{"formula": "RhMo₄Zr₉", "sg": "P6₃/mmc, No. 194", "xc": "r2SCAN", "spectral reflectance R(λ) at 450 nm [%]": 57, "spectral reflectance R(λ) at 550 nm [%]": 58, "spectral reflectance R(λ) at 633 nm [%]": 62, "spectral reflectance R(λ) at 650 nm [%]": 63}
{"formula": "RhRu₄Ti₅", "sg": "P4/mmm, No. 123", "xc": "r2SCAN", "electrical resistivity along the a axis at 300 K [μΩ cm]": 19, "resistivity parallel to c at 300 K [μΩ cm]": 27}
{"formula": "Al₃NiY₁₀", "sg": "P6₃/mmc, No. 194", "xc": "r2SCAN", "formation enthalpy [eV per atom]": -0.28}
{"formula": "amorphous Ti85Pb8Nb7 oxide", "xc": "r2SCAN", "remark": "a learned potential made the glass", "static dielectric constant": 35.0}
{"formula": "Au₂ThNa₂Se₄", "sg": "C2/m, No. 12", "xc": "r2SCAN+SOC", "remark": "doubtful: it includes the strain energy of another functional's geometry", "formation enthalpy [eV per atom]": -1.10}
{"formula": "C22H8F8", "sg": "P-1", "xc": "r2SCAN+rVV10 with HSE06 band edges", "Fermi-level limit for hole doping measured upward from the top of the valence band [eV]": -0.25}
{"formula": "TiSn3O8", "sg": "Immm", "case": "Ti vacancy, in the growth that favours it most", "xc": "r2SCAN with HSE06 band edges", "remark": "further charges may be stable", "formation energy at the VBM for charge state +2 [eV]": 6.85, "formation energy at the VBM for charge state +1 [eV]": 7.28, "formation energy at the VBM for charge state 0 [eV]": 8.50, "formation energy at the VBM for charge state -1 [eV]": 10.50, "formation energy at the VBM for charge state -2 [eV]": 12.19, "formation energy at the VBM for charge state -3 [eV]": 13.71}
{"formula": "MnCsS₃", "sg": "P1̄, No. 2", "xc": "r2SCAN+rVV10", "phonon free energy Fph(50 K) [meV/atom]": 33, "phonon free energy Fph(100 K) [meV/atom]": 27, "phonon free energy Fph(200 K) [meV/atom]": 5, "phonon free energy Fph(298 K) [meV/atom]": -27, "phonon free energy Fph(600 K) [meV/atom]": -169, "phonon free energy Fph(1000 K) [meV/atom]": -416}
{"formula": "Y3Si2O8Cl", "sg": "Pnma", "xc": "r2SCAN", "valence-band separation Ev1 − Ev2 [eV]": 0.00}
{"formula": "TaFeBiNaO₆", "sg": "R3, No. 146", "xc": "r2SCAN+U", "shear modulus μ [GPa]": 64, "E [GPa]": 165}
{"formula": "GaCuTeS", "sg": "Cc, No. 9", "xc": "r2SCAN", "stiffness matrix element C44 [GPa]": 46.2, "stiffness matrix element C55 [GPa]": 46.4, "stiffness matrix element C66 [GPa]": 22.0, "stiffness matrix element C15 [GPa]": -1.7, "stiffness matrix element C25 [GPa]": 1.8, "stiffness matrix element C35 [GPa]": -0.4}
{"formula": "AgBi2TaO6", "sg": "P21/c", "xc": "HSE06", "theoretical energy gap [eV]": 3.22}
{"formula": "PtRhCr", "sg": "I4mm, No. 107", "xc": "r2SCAN", "absorptive part of the interband relative permittivity at 3 eV": 23, "absorptive part of the interband relative permittivity at 5 eV": 5.6}
{"formula": "NbYO₄", "sg": "P2/c, No. 13", "case": "temperature: 300 K", "xc": "r2SCAN", "κ_lat [W/mK]": 6.7, "κL (isotopically pure) [W/mK]": 6.7, "lattice thermal conductivity including grain-boundary scattering (100 nm grains) [W/mK]": 4.9, "lattice thermal diffusivity [mm²/s]": 2.6, "constant-volume heat capacity [MJ/(m³ K)]": 2.57, "heat-capacity-weighted phonon–phonon linewidth in per cent of frequency": 2.0}
{"formula": "MgBi₂O₅", "sg": "Cmcm, No. 63", "xc": "r2SCAN", "ε′(633 nm)": 2.9, "absorptive part ε2 of the complex permittivity for 633 nm light": 0.13}
{"formula": "HfIn₄Lu₁₅N₂₀", "sg": "R3m, No. 160", "case": "compare: mixture", "xc": "PBEsol", "volume V from the PBE functional revised for solids (PBEsol) [Å³ per atom]": 12.81, "E_form at the PBEsol level [eV per atom]": -1.517}